First-principles data

Crystal & Symmetry & Theory & Remark & Result \\
\hline
triclinic SiTeS & P-1 & r²SCAN & - & magnetic moment 0.00 μB per formula unit \\
cubic RuIn15As16 & I-43m & r2SCAN+rVV10 & the magnetic order is undecided & magnetic moment 0.81 μB per formula unit \\
B2 HfIr & - & GGA-PBE & - & magnetic moment per formula unit 0.00 μB \\
cubic NiFe & Pm-3m & GGA-PBE & - & magnetic moment 3.48 μB/formula unit \\
C15 TaCo2 & Fd-3m & rev-vdW-DF2 & - & magnetic moment 0.60 μB per formula unit \\
Tl2TeS4 & C2/m & r2SCAN+rVV10 & - & total magnetic moment 0.00 μB/formula unit \\
triclinic V2Co2Ni5 & P-1 & r²SCAN & - & net magnetisation 0.00 μB per formula unit \\
orthorhombic Bi2SiO5 & Cmc21 & r2SCAN+rVV10 & - & magnetic moment 0.00 μB/formula unit \\
FeSiO3 & Pbca & r2SCAN+rVV10 & in its own antiferromagnetic order & total magnetic moment 0.00 μB/formula unit \\
monoclinic Tl5AmS4 & C2/m & r2SCAN+rVV10 & - & magnetic moment 6.0 μB per formula unit \\
HfTi4C5 & I4/mmm & r²SCAN & - & magnetic moment 0.00 μB per formula unit \\
K2BaVAs2 & C2/m & r²SCAN & - & magnetic moment 3.0 μB/formula unit \\
tetragonal ErTi2Pt9 & P4/mmm & r²SCAN & 4f moments left out & net magnetisation 0.00 μB per formula unit \\
KAlICl3 & P212121 & r²SCAN & - & total magnetic moment 0.00 μB/formula unit \\
hexagonal Ti3V3Si2B & P-62m & r²SCAN & the magnetic order is undecided & net moment 0.00 μB/formula unit \\
AlSi3N5 & Cmc21 & r²SCAN & - & magnetic moment 0.00 μB/formula unit \\
Al38VN39 & Cm & r²SCAN & the magnetic order is undecided & net moment m per formula unit 2.00 Bohr magnetons \\
Cr4NiGaS8 & F-43m & TM & doubtful; other calculations of this phase find no net moment & total spin moment 10.86 μB/formula unit \\
rhombohedral MnCo3Al3 & R-3m & r²SCAN & the magnetic order is undecided & magnetic moment 5.30 μB per formula unit \\
K3Ag3Sb2 & R-3m & r2SCAN+rVV10 & - & magnetic moment 0.00 μB/formula unit \\
orthorhombic MoW2Fe3Ge2 & Pmmm & GGA-PBE & another spin order may be lower & magnetic moment 6.46 μB/formula unit \\
cubic MgHfAs2 & Fd-3m & r²SCAN & - & magnetic moment per formula unit 0.00 μB \\
monoclinic MoVTi2Se8 & P2/m & GGA-PBE & another spin order may be lower & total spin moment 0.99 μB/formula unit \\
tetragonal GdSF & P4/nmm & r²SCAN & - & net magnetic moment 0.00 μB/formula unit \\
orthorhombic FeBiGaO4 & Imma & PBE+U & - & magnetic moment 0.00 μB/formula unit \\
monoclinic V2ReOsO8 & P21/m & PBE+U & another spin order may be lower & total spin moment 3.05 μB/formula unit \\
orthorhombic CsDyCdSe3 & Cmcm & r²SCAN & 4f moments left out & net magnetisation 0.00 μB per formula unit \\
tetragonal TiRh4In3 & I4/mmm & r²SCAN & - & magnetic moment 0.00 μB per formula unit \\
monoclinic LiCrW2O8 & C2/c & PBE+U & other calculations of this phase find no net moment & net magnetic moment 3.0 μB/formula unit \\
orthorhombic Sr6Pt(CN2)2N3 & P21212 & r²SCAN & - & total magnetic moment 0.00 μB/formula unit \\
orthorhombic SrLu2S4 & Pnma & r²SCAN & - & total spin moment per formula unit 0.00 μB \\
BaPt2Al2 & P4/nmm & r2SCAN+rVV10 & - & magnetic moment 0.00 μB/formula unit \\